{"formula": "monoclinic Mn1 Nb1 O4", "sg": "Pm", "xc": "r2SCAN+U", "volume scaling exponent of the magnetic moment": 0.12, "modulus of hydrostatic compression [GPa]": 84.9}
{"formula": "tetragonal Al6 Mn1 Ti1", "sg": "P4/mmm", "xc": "r2SCAN meta-GGA", "volume scaling exponent of the magnetic moment": 2.10, "modulus of hydrostatic compression [GPa]": 109}
{"formula": "orthorhombic Al2 Ni1 Pd6", "sg": "Fmmm", "xc": "r2SCAN meta-GGA", "volume scaling exponent of the magnetic moment": 2.00, "modulus of hydrostatic compression [GPa]": 171}
{"formula": "hexagonal Bi3 Ga3 Y10", "sg": "P-62m", "xc": "r2SCAN meta-GGA", "volume scaling exponent of the magnetic moment": 5.12, "modulus of hydrostatic compression [GPa]": 62.3}